Simulation summary

C8H8INO4S (space group P-1) by r2SCAN+rVV10 shifted to the HSE06 gap => RI (long-wavelength limit) 1.79, high-frequency dielectric constant 3.21, index of refraction at 589 nm 1.84, long-wavelength Δn 0.374, Δn at 589 nm 0.421, Abbe number 24
LaAlCl6 (space group Fm-3m, #225) by AM05 => theoretical smallest direct gap 3.535 eV
Nd3AsTe3 (space group I4_132, #214) by r2SCAN+rVV10 => atomic volume 34.2 Å^3/atom
Y3PdZn2 (space group P-3m1, #164) by DFT (r2SCAN) => G 36.5 GPa, elastic modulus (E) 94.3 GPa, lateral contraction ratio ν 0.29, calculated density 6.30 g/cc, K 75.0 GPa, universal anisotropic index 0.08
BeZn2S2Se (space group P3m1, #156) by PET-MAD-S 1.6 (machine-learned potential) => lowest zone-centre optic mode frequency (negative when imaginary) 61.38 cm-1
CeClF2 (space group Cmcm, #63) by r2SCAN+U => hull distance 8 meV per atom, calculated density 4.85 g/cc
Ba4SrCa (space group P2/m, #10) by DFT (r2SCAN) => density of states at the Fermi level 1.02 per eV per atom
Fr2AlTe3O12 (space group R-3m) by DFT (r2SCAN) => magnetisation μ0M 0.045 T, degree of spin polarisation at the Fermi energy -100 %